Simulation summary

| formula | symmetry | theory | result |
|---|---|---|---|
| Mg$_{4}$ZnO$_{5}$ | Cmcm, no. 63 | HSE | volume of the conventional unit cell (40 atoms) 375.2 Å³ |
| Hf4Cu2S | C2/m | r²SCAN | volume of the conventional unit cell (Z = 2) 252.7 Å³ |
| CsCl-type RuSi | Pm-3m, no. 221 | GGA-PBEsol | volume of the conventional unit cell (2 atoms) 24.62 Å³ |
| Cd2SbAt | I-42d | r2SCAN+rVV10 | volume of the conventional unit cell 613.0 Å³; number of atoms in the cell 16; volume per atom 38.31 Å³ |
| BaRuH$_{8}$ | I-4m2, no. 119 | r²SCAN | volume of the conventional unit cell 208.6 Å³; number of atoms in the cell 20 |
| Zn$_{3}$As$_{2}$O$_{6}$ | Pbam, no. 55 | r²SCAN | volume of the conventional unit cell (Z = 4) 689.9 Å³ |
| BaPbTi$_{2}$O$_{6}$ | Amm2, no. 38 | SevenNet-l3i5 (machine-learned potential) | volume of the conventional unit cell 266.2 Å³; number of atoms in the cell 20; volume per atom 13.31 Å³ |
| Ba$_{3}$Ti$_{2}$PbO$_{9}$ | Amm2, no. 38 | GGA-PBE | volume of the conventional unit cell (30 atoms) 424.5 Å³ |
| Rb$_{4}$WO$_{5}$ | I4, no. 79 | r2SCANh | volume of the conventional unit cell (20 atoms) 400.2 Å³ |
| defect chalcopyrite ZnGa$_{2}$S$_{4}$ | I-4, no. 82 | HSE06+D3 | volume of the conventional unit cell 282.5 Å³; number of atoms in the cell 14 |
| W | P63/mmc | PET-OMat-S (machine-learned potential) | volume of the conventional unit cell 33.15 Å³; number of atoms in the cell 2 |
| Y$_{2}$C electride | - | r²SCAN | volume of the conventional unit cell (hexagonal axes) 208.4 Å³; number of formula units Z 3 |
| Ba2LaBiO6 | R-3 | r²SCAN | volume of the conventional unit cell (hexagonal axes, 30 atoms) 511.7 Å³ |
| BaHCl | P4/nmm | GGA-PBE | volume of the conventional unit cell (6 atoms) 143.0 Å³ |
| PtCdInZn | P4mm, no. 99 | GGA-PBEsol | volume of the conventional unit cell (Z = 1) 70.58 Å³ |
| InAl$_{2}$As$_{3}$ | I-4m2, no. 119 | GGA-PBEsol | volume of the conventional unit cell (12 atoms) 294.4 Å³ |
| In3Al2PAs4 | R3m | HSE | volume of the conventional unit cell (hexagonal axes) 768.9 Å³; number of formula units Z 3 |
| AgIn7Ga24O48 | P1 | HSE | volume of the conventional unit cell 912.0 Å³; number of atoms in the cell 80 |
| VSnSe4 | P2/m | r2SCAN+D3(BJ) | volume of the conventional unit cell (Z = 1) 139.8 Å³ |
| LuCu$_{2}$Ni$_{2}$In | P-4m2, no. 115 | r²SCAN | volume of the conventional unit cell 173.3 Å³; number of atoms in the cell 12 |
| CsBrF$_{2}$ | P6$_{3}$/mmc, no. 194 | PBE0-1/3+SOC | volume of the conventional unit cell (8 atoms) 256.1 Å³ |
| Ir$_{2}$MnGa | P4/mmm, no. 123 | r²SCAN | volume of the conventional unit cell 55.64 Å³; number of formula units Z 1 |
| Ta$_{2}$MoVC$_{4}$ | Pmm2, no. 25 | GGA-PBEsol | volume of the conventional unit cell (8 atoms) 83.86 Å³; volume per atom 10.48 Å³ |
| AgZrTa | Cmme, no. 67 | PET-OMAD-S (machine-learned potential) | volume of the conventional unit cell 223.0 Å³; number of atoms in the cell 12 |